Simulation summary

Cl6 In2 Pu1 Tl1 in P21/c by r2SCAN+U => E above hull 38 meV/atom, density 4.53 g/cm³
Mg14ZrAl in P-6m2 by r²SCAN => dNN(Mg–Al) 3.06 Å, Mg–Mg nearest-neighbor distance 3.07 Å, dNN(Mg–Zr) 3.13 Å
YSc3Hf2N6 in C2/m by r²SCAN => imaginary part of the interband dielectric function at 0.5 eV 9.8, imaginary part of the interband dielectric function at 0.75 eV 3.3, imaginary part of the interband dielectric function at 1 eV 1.3, imaginary part of the interband dielectric function at 1.25 eV 0.70, imaginary part of the interband dielectric function at 1.5 eV 0.37, imaginary part of the interband dielectric function at 2 eV 0.18
Ni2NbAl in Fm-3m by BLYP => enthalpy of formation -0.45 eV per atom
ordered CdS0.75Te0.25 in R3m by r²SCAN => volume 27.6 Å³ per atom
Pt1 Rh5 W2 in Amm2 by r²SCAN => imaginary part of the interband dielectric function at 0.5 eV 63, imaginary part of the interband dielectric function at 0.75 eV 45, imaginary part of the interband dielectric function at 1 eV 40, imaginary part of the interband dielectric function at 1.25 eV 34, imaginary part of the interband dielectric function at 1.5 eV 39, imaginary part of the interband dielectric function at 2 eV 46
ordered In0.25Ga0.75N in P3m1 by r²SCAN => electron effective mass in the ab plane 0.15 m_e, effective electron mass in the c direction 0.14 m_e
Ca3PtGa3Ge2 in P-62m by r²SCAN => resistivity–mean free path product along the worst axis 32.7 ×10⁻¹⁶ Ω m²
glassy In2O3-ZnO-Ga2O3 (36.2 mol% In2O3 and 17.7 mol% Ga2O3, balance ZnO) by r2SCAN+rVV10 (remark: a learned potential made the glass; this method failed its lab check; its conductivities tend to be low) => κAF at 600 K 0.875 W/(m·K)
MgTe in Fm-3m, +1% uniaxial strain along [001], other dimensions held by r²SCAN => calculated Eg (direct) 2.741 eV; vs lab value: unstrained MgTe (zincblende, F-43m): band gap 3.4 eV (direct, low temperature)
Gd1 La3 O1 (111) surface in Pm-3m by r2SCAN+rVV10 => WF 3.33 eV
auricupride (Cu3Au) by r²SCAN => ħω_p (intraband, unscreened) 7.58 eV, plasmonic quality factor −ε1/ε2 at 633 nm 1.1, solar absorptivity of the opaque material 22 %, visible light transmission (VLT) through a 10 nm film 39 %, ⟨ε2^inter⟩ (800–2500 nm) 23
Co1 Fe4 Ga1 in P4/mmm by r²SCAN => shear modulus 57 GPa
B4 Co11 Y3 (0001) surface in P6/mmm, YCo2 termination above 3 Co by r²SCAN => WF 3.86 eV
ordered GaTe0.5Se0.5 in R-3m, under +1.5% shear between [11-20] and [1-100] by GGA-PBEsol => electron-phonon resistivity at 300 K 19.4 micro-ohm cm
Ce1 La1 Ru2 Sn2 in Cm by r²SCAN => real relative permittivity (n² − k²) at 633 nm 5.1, ε″(633 nm) 20
α-GeSe in Pnma, Li on Ge's site, in the growth that favours it most by r2SCAN+rVV10 with HSE06 band edges => defect formation energy with EF halfway between the VBM and CBM 0.27 eV
In1 Pt1 Sc1 in P-62m by r²SCAN => imaginary part of the interband dielectric function at 3 eV 13, imaginary part of the interband dielectric function at 5 eV 9.4
In6 Ni6 Sc1 in Immm by r²SCAN => μ_Sc 0.04 μB
amorphous Ni50Ti50 by r²SCAN (remark: a learned potential made the glass; not converged) => absolute Seebeck coefficient at room temperature 4.1 μV K⁻¹
pseudobrookite-type Al2TiO5 by r2SCAN+rVV10 => B0 206 GPa
H9 K2 Re1 in P-62m by r²SCAN => largest component of the Pockels tensor 0.88 pm/V, largest product of the cubed refractive index and the Pockels coefficient 3.90 pm/V, maximum n³r/ε with ε along the applied field 0.58 pm/V
Ba7 Ge1 N6 in Pbcn by r²SCAN => E above hull 27 meV/atom, cohesive energy of the solid 3.99 eV per atom, density 6.02 g/cm³
Al2 Mg3 O6 in R3m by HSE => volume 10.4 Å³ per atom
Al1 Pd2 Pt1 in Fmmm by r²SCAN => B0 192 GPa
chalcopyrite ZnSnN2, holes in the valence band by HSE06 + spin-orbit coupling => Seebeck coefficient (1e+18 cm⁻³ doping, 900 K) 753 μV K⁻¹, Seebeck coefficient (1e+19 cm⁻³ doping, 900 K) 563 μV K⁻¹, Seebeck coefficient (1e+20 cm⁻³ doping, 900 K) 366 μV K⁻¹, Seebeck coefficient (1e+21 cm⁻³ doping, 900 K) 180 μV K⁻¹
Co1 Ni8 S2 Sn2 in I-4m2 by r²SCAN => shear modulus 53 GPa
L12 Pt3Ag by DFT-LDA => lowest zone-center optical phonon frequency (negative if imaginary) 124.5 1/cm
Au1 Pt2 V1 in P4/mmm by r²SCAN => largest sphere-integrated spin magnetisation 1.19 μB
B2 O4 S1 Sc2 Se1 in Cm by optB88-vdW => volume 16.4 Å³ per atom
monoclinic SrBi2O4(100)/orthorhombic Si2CN4(100) stack by r2SCAN+rVV10 => work of separation per unit area 0.89 J/m^2, minimum interfacial distance 1.65 Å, interface dipole (ID) -2.52 eV
NaSr3CoO6 in R-3c by HSE => highest Co on-site moment magnitude within atom-centered spheres 1.90 μB